DFT results

Task: estimate the MACE-MPA-0 (machine-learned potential) result for Ti2NbVO8 (P2/m) (+1.5% biaxial strain in the (001) plane, other dimensions held).
Answer: E_strained − E_unstrained 6.172 meV atom⁻¹ and mean in-plane stress σ∥ (positive = tensile) 5.652 GPa

Task: estimate the PBEsol result for SnSi5C6 (P3m1) (-0.8% biaxial strain in the (0001) plane).
Answer: E_strained − E_unstrained 2.427 meV atom⁻¹ and mean in-plane stress σ∥ (positive = tensile) -4.303 GPa

Task: estimate the SevenNet-0 (machine-learned potential) result for YScAu2Cd2 (P4/mmm, #123) (biaxially strained by -3% in the (110) plane).
Answer: E_strained − E_unstrained 17.71 meV atom⁻¹ and mean in-plane stress σ∥ (positive = tensile) -4.785 GPa

Task: estimate the rVV10 result for TiBrI2 (Ama2) (+1% uniaxial strain along [010]) (remark: doubtful).
Answer: E_strained − E_unstrained 0.259 meV atom⁻¹ and uniaxial normal stress (compression negative) 0.238 GPa

Q: What does r2SCAN+D4 give for CuBC4N4 (P-43m, #215) ([001] axis strained uniaxially by -1.5%)?
A: The E_strained − E_unstrained is 0.127 meV atom⁻¹ and the uniaxial normal stress (compression negative) is -0.171 GPa.

Task: estimate the r2SCAN result for W3Au (Pm-3n) (+1.6% uniaxial strain along [111], other dimensions held).
Answer: E_strained − E_unstrained 4.027 meV atom⁻¹ and uniaxial normal stress (compression negative) 5.047 GPa

Task: estimate the r2SCAN+D4 result for C18H14N2S4 (P21/c) (-0.5% biaxial strain in the (100) plane).
Answer: E_strained − E_unstrained 0.037 meV atom⁻¹ and mean in-plane stress σ∥ (positive = tensile) -0.136 GPa

Task: estimate the SevenNet-l3i5 (machine-learned potential) result for Mn5FePt2Ni8 (P-1) (-3% biaxial strain in the (001) plane, other dimensions held).
Answer: E_strained − E_unstrained 21.48 meV atom⁻¹ and mean in-plane stress σ∥ (positive = tensile) -10.38 GPa